Ba2ZnO3 (space group C2/c) by r2SCAN -> average self-force constant of Ba 101 N/m, average self-force constant of Zn 176 N/m, average self-force constant of O 112 N/m
rhombohedral SnSiO3 (space group R-3, no. 148) by r2SCAN+rVV10 -> average self-force constant of Sn 191 N/m, average self-force constant of Si 509 N/m, average self-force constant of O 311 N/m
tetragonal ordered ZnSn0.5Si0.5As2 (space group I-4, no. 82) by r2SCAN -> average self-force constant of Zn 101 N/m, average self-force constant of Sn 175 N/m, average self-force constant of Si 200 N/m, average self-force constant of As 167 N/m
tetragonal Tl4HgBr6 (space group P4/mnc, no. 128) by r2SCAN+rVV10 -> average self-force constant of Tl 25 N/m, average self-force constant of Hg 88 N/m, average self-force constant of Br 40 N/m
monoclinic BaRuO4 (space group P21/c, no. 14) by r2SCAN -> average self-force constant of Ba 84 N/m, average self-force constant of Ru 691 N/m, average self-force constant of O 212 N/m
orthorhombic FeAlTiO5 (space group Cmc21, no. 36) by r2SCAN+U -> average self-force constant of Fe 285 N/m, average self-force constant of Al 279 N/m, average self-force constant of Ti 399 N/m, average self-force constant of O 241 N/m
triclinic barium pyroborate (space group P-1, no. 2) by r2SCAN -> average self-force constant of Ba 103 N/m, average self-force constant of B 609 N/m, average self-force constant of O 313 N/m
orthorhombic AuAsSe (space group Pca21, no. 29) by r2SCAN+rVV10 -> average self-force constant of Au 164 N/m, average self-force constant of As 160 N/m, average self-force constant of Se 141 N/m
orthorhombic Zn2InTaN4 (space group Pmn21, no. 31) by r2SCAN -> average self-force constant of Zn 136 N/m, average self-force constant of In 230 N/m, average self-force constant of Ta 605 N/m, average self-force constant of N 258 N/m
rhombohedral K2MnNb6Cl18 (space group R-3, no. 148) by r2SCAN+U -> average self-force constant of K 11 N/m, average self-force constant of Mn 59 N/m, average self-force constant of Nb 296 N/m, average self-force constant of Cl 95 N/m
WFeB (space group Pnma) by r2SCAN -> average self-force constant of W 274 N/m, average self-force constant of Fe 254 N/m, average self-force constant of B 183 N/m
monoclinic Cu2SiS3 (space group Cc, no. 9) by r2SCAN -> average self-force constant of Cu 68 N/m, average self-force constant of Si 263 N/m, average self-force constant of S 179 N/m